Simulation summary

La4SiSb2 (I-42d) / r²SCAN+rVV10 / elastic constant C11 106 GPa / elastic constant C12 36.1 GPa / elastic constant C13 21.6 GPa / elastic constant C33 92.8 GPa / elastic constant C44 23.4 GPa / elastic constant C66 28.7 GPa
Cu2 Ge1 Te4 Zn1 (I-42m, no. 121), free holes / r²SCAN + spin-orbit coupling (remark: The undoped crystal's own electrons and holes change the coefficient by 10 μV/K or more up to 10²⁰ per cm³ at 300 K, up to 10²⁰ at 600 K and up to 10²⁰ at 900 K, and the second set's often at heavier doping and lower temperature too. Those values, of which some even have their sign reversed, hang on the overlap, and on giving electrons and holes the same relaxation time. r2SCAN can close a real gap. HSE06 gives these bands a gap of 0.22 eV) / maximum power factor divided by relaxation time at 900 K with a Seebeck coefficient magnitude of at least 100 μV/K 31 ×10¹⁰ W/(m K² s)
Sc2 Sn3 Zn6 (P-62m, no. 189) / DFT (r2SCAN) / free-carrier plasma energy without interband screening 2.63 eV / lowest bulk plasmon energy 13.71 eV / plasmonic quality factor −ε1/ε2 at 633 nm 0.11 / solar energy absorption of an opaque layer 37 % / T_vis of a 10 nm film 11 % / width of the hyperbolic region 0.00 eV
Ge1 In2 N4 Zn1 (I-42m, no. 121) / HSE06 with spin-orbit coupling where it matters, at 300 K / HSE06 electron DOS mass 0.14 m_0
Ag2 Hg1 S2 Sn1 Te2 (Aem2, no. 39) / PET-OMat-S (machine-learned potential) / V/N 29.9 Å3/atom
monoclinic HfO2 (P21/c), Sn on Hf's site next to W on Hf's site / PBE0 / association energy (Sn(Hf)[0] + W(Hf)[+2] → (Sn(Hf)–W(Hf))[+2], > 0 is attractive) 0.25 eV / association energy (Sn(Hf)[0] + W(Hf)[+1] → (Sn(Hf)–W(Hf))[+1], > 0 is attractive) 0.11 eV / association energy (Sn(Hf)[0] + W(Hf)[0] → (Sn(Hf)–W(Hf))[0], > 0 is attractive) 0.05 eV / association energy (Sn(Hf)[−2] + W(Hf)[0] → (Sn(Hf)–W(Hf))[−2], > 0 is attractive) 0.15 eV / association energy (Sn(Hf)[−2] + W(Hf)[−1] → (Sn(Hf)–W(Hf))[−3], > 0 is attractive) -0.38 eV
sodium zinc arsenate (NaZnAsO4) (I-4, no. 82), +2% [100] uniaxial strain / DFT (r2SCAN) / frequency of the lowest Γ-point optical mode (negative values denote imaginary frequencies) 103.3 cm⁻¹ / average electronic part of the relative permittivity 2.765 / orientationally averaged refractive index in the long-wavelength limit 1.663
Cd1 In1 Ti10 (C2/m, no. 12), -3% [100] uniaxial strain / HSE12 / average DOS within approximately ±0.4 eV of the Fermi level 0.636 states/eV per atom
Bi2 Er1 I1 O4 (P4/mmm, no. 123), temperature: 600 K / DFT (r2SCAN) / third- to second-order force ratio F3/F2 in percent at classical thermal displacements 22 / 100 × τ_4ph⁻¹/τ_total⁻¹ for heat-carrying modes 17 / coherences' conductivity κC as a percentage of total lattice thermal conductivity 13
barium zirconate (BaZrO3) (I4/mcm, no. 140) / DFT (r2SCAN) / mean atoms-in-molecules (AIM) basin volume for Ba 22.6 Å³ / mean atoms-in-molecules (AIM) basin volume for Zr 9.9 Å³ / mean atoms-in-molecules (AIM) basin volume for O 14.0 Å³
bismuth silicon oxide (Bi12SiO20) (I23, no. 197), Eu(Bi) center, growth conditions giving the lowest defect formation energy / r²SCAN with HSE06 band edges / energy of formation for net charge 0 with the electron chemical potential at the VBM 0.72 eV / energy of formation for net charge -1 with the electron chemical potential at the VBM 3.09 eV / energy of formation for net charge -2 with the electron chemical potential at the VBM 6.95 eV
Cl4 Cu1 Rb1 Tl1 (P21/m, no. 11) / r²SCAN+rVV10 / magnetic moment 0.00 Bohr magnetons per atom
Bi3 O12 Ti3 Y1 (Pc, no. 7) / DFT (r2SCAN) / average partial charge on yttrium by Bader partitioning 2.25 e / average partial charge on bismuth by Bader partitioning 1.99 e / average partial charge on titanium by Bader partitioning 2.30 e / average partial charge on oxygen by Bader partitioning -1.26 e
Co1 Ir6 Si7 (P4/mmm, no. 123) / MACE-MPA-0 (machine-learned potential) / V/N 12.9 Å3/atom
brannerite-type zinc metavanadate (C2/m, no. 12) / DFT (r2SCAN) / max. polar LO freq. 987 cm⁻¹
Cl6 Ge1 Ho1 Tl1 (P312, no. 149) / r²SCAN+rVV10 / me* (∥ ab) 2.0 m_0 / electron effective mass along c 1.1 m_0
Al9 Pt4 Sc11 (Cmmm, no. 65) / DFT (r2SCAN) / D(EF) with spin-orbit interaction 0.44 per eV per atom / E_coh with spin-orbit coupling 4.87 eV/atom
Fe2 Pt1 Rh1 (100) (P4/mmm, no. 123), FeRh-terminated, with FePt beneath / DFT (r2SCAN) / E_vac − EF 4.56 eV
K2 Li2 S1 Se1 (Imma, no. 74) / DFT (LDA) / V/N 21.2 Å3/atom
Bi2 Sn2 Sr5 (Cmce, no. 64) / r²SCAN+rVV10 / ΔEf -0.94 eV/atom
monoclinic iron(III) niobate (010) (P2/c, no. 13), terminated by 2 O, with Fe beneath, from the bulk band edges / hybrid DFT (HSE06) / valence band maximum below the vacuum level 7.88 eV
LiScSi2O6 (P21/c) / DFT (r2SCAN) / bandgap (r2SCAN, SOC not included) 5.62 eV
CClF3 (Cmc21) / r²SCAN+rVV10 / ∂Eg/∂p 5.6 meV/GPa / calculated ∂Eg/∂(ln V) -0.05 eV / calculated change in the smallest direct energy gap per unit volumetric strain -0.04 eV / bulk modulus under hydrostatic loading 9.1 GPa
Cd8Zn23CoTe32 (P-42m) / DFT-PBEsol / bulk modulus B0 48 GPa
O8 Rb3 V3 (P-3m1, no. 164) / r²SCAN+U / ΔEf -2.43 eV/atom
Ag1 Hg1 Mg2 Zn2 (C2/m, no. 12) / DFT-PBEsol (remark: without LO-TO splitting) / maximum zone-center phonon frequency (no LO-TO splitting) 257 cm⁻¹
Pb2Zn3S2Se3 (Imm2) / hybrid DFT (HSE06) (remark: doubtful) / directionally averaged hole effective mass (harmonic mean) 0.531 m_0
Ag7 Br7 Cl2 O2 Y2 (I4/mmm, no. 139) / DFT (r2SCAN) / ΔEf -1.32 eV/atom
Li2BaMg(PO4)2 (P-3), electrons / HSE06 + spin-orbit coupling / maximum PF/τ at 300 K 12 ×10¹⁰ W/(m K² s) / maximum PF/τ at 600 K 34 ×10¹⁰ W/(m K² s) / maximum PF/τ at 900 K 53 ×10¹⁰ W/(m K² s)
La3Cu2Sn4 (C2/m) / DFT (r2SCAN) / average partial charge on lanthanum by Bader partitioning 1.39 e / average partial charge on copper by Bader partitioning -0.39 e / average partial charge on tin by Bader partitioning -0.85 e
Ba1 H1 Li1 S1 (P4/nmm, no. 129) / DFT (r2SCAN) / frequency of the lowest Γ-point optical mode (negative values denote imaginary frequencies) -164.7 cm⁻¹ / average electronic part of the relative permittivity 4.304 / orientationally averaged refractive index in the long-wavelength limit 2.075 / extraordinary minus ordinary refractive index -0.052
Cl4 Ir1 Sc4 (C2/c, no. 15) / DFT (r2SCAN) / Sc 3d orbital occupancy per atom 1.8 / occupied Sc 3d band centre relative to EF -2.81 eV / Ir 5d orbital occupancy per atom 7.9 / occupied Ir 5d band centre relative to EF -3.51 eV / Cl 3p orbital occupancy per atom 5.5 / occupied Cl 3p band centre relative to EF -6.77 eV